Calculated properties

We ran optB86b-vdW on trigonal LiSbTeO6 (P312) and found that its total spin moment is 0.00 μB per formula unit.
When LuNi3Al2 (P6/mmm) is calculated with PBE, the total spin moment per formula unit is 0.00 μB.
When Na3RhO4 (I4/mmm) is calculated with vdW-DF2 (remark: another spin order may be lower), the net moment is 2.00 μB/formula unit.
When orthorhombic Ca3Mg4In4 (Immm) is calculated with r²SCAN, the magnetic moment is 0.00 μB per formula unit.